Formula  Symmetry  Case  Method  Remark  Result
YAg2F5  Pnma  -  r²SCAN shifted to the HSE06 gap  -  direct-transition absorption onset at α = 1 × 10⁴ cm⁻¹ 4.73 eV; theoretical absorption onset relative to the band gap 0.96 eV; direct-transition absorption onset at α = 10 × 10⁴ cm⁻¹ 6.60 eV; direct contribution to the absorption coefficient at 589 nm 0.00 per μm; ideal PCE at 0.5 μm absorber thickness (direct transitions only) 0.0 %
Sr2BiRhO6  C2/m  -  DFT (r2SCAN)  -  average Bader volume of Sr 16.1 Å3; average Bader volume of Bi 13.0 Å3; average Bader volume of Rh 11.6 Å3; average Bader volume of O 13.0 Å3
TaW7  Cmmm  -  rev-vdW-DF2  -  density of states N(E) averaged over approximately EF ± 0.2 eV 0.398 states/eV per atom; energy per atom referenced to the Immm structure -0.39 meV/atom
TiNiRhIn  F-43m  -  DFT (r2SCAN)  -  Ti 3d PDOS per atom integrated over occupied states 2.8; Ti 3d-band center vs. EF (occupied states) -2.35 eV; Ni 3d PDOS per atom integrated over occupied states 8.8; Ni 3d-band center vs. EF (occupied states) -2.27 eV; Rh 4d PDOS per atom integrated over occupied states 8.4; Rh 4d-band center vs. EF (occupied states) -3.01 eV
Y2O2(CO3)  Cmcm  -  r²SCAN shifted to the HSE06 gap  -  direct-transition absorption onset at α = 1 × 10⁴ cm⁻¹ 6.57 eV; theoretical absorption onset relative to the band gap 0.54 eV; direct-transition absorption onset at α = 10 × 10⁴ cm⁻¹ 7.27 eV; direct contribution to the absorption coefficient at 589 nm 0.00 per μm; ideal PCE at 0.5 μm absorber thickness (direct transitions only) 0.0 %
SrGa4S7  C2/c  -  vdW-DF2  -  heat of formation -1.1 eV per atom
GeAl2ZrO6  P-3m1  -  DFT (PBEsol)  -  bulk modulus K 146 GPa
BiAsO3  P-1  (01-1) surface plane  DFT (r2SCAN)  -  surface energy per unit area 0.3 J/m²
Ge4SO7  R3  -  DFT (r2SCAN)  doubtful  hole eff. mass (directional harmonic avg.) 1.414 m₀
Pd8Pt2Al  C2/m  -  DFT (r2SCAN)  -  Vzz at the Al nucleus -0.29 ×10²¹ V/m²; Al quadrupolar asymmetry parameter ηQ 0.03; modulus of the aluminum nuclear quadrupole coupling e²Qq/h 1.02 MHz; maximum aluminum nuclear quadrupole resonance (NQR) frequency 0.306 MHz
Bi2TeO6  P21/c  antimony atom occupying a tellurium lattice site (Sb_Te)  r²SCAN with HSE06 band edges  further charges may be stable  (0/1-) charge transition level above the VBM 1.20 eV; (0/1-) charge transition level below the CBM 3.72 eV
La2RuZn16  R3m  -  DFT (r2SCAN)  -  V/N 16 A^3/atom
RbDy(SO4)2  Pnna  -  DFT (r2SCAN)  -  VB1–VB2 splitting 0.00 eV
Sc3Zn2Sn  P4/mmm  -  hybrid DFT (HSE06)  doubtful: it includes the strain energy of another functional's geometry  heat of formation -0.5 eV per atom
Sr3Si2P4  C2/c  -  r²SCAN+rVV10  -  heat of formation -1.0 eV per atom
ordered PtSe0.5S0.5  P-4m2  -  HSE06 + SOC  -  intrinsic a-axis thermopower at 900 K -82 uV/K; Seebeck coefficient Sc of the undoped material at 900 K -259 uV/K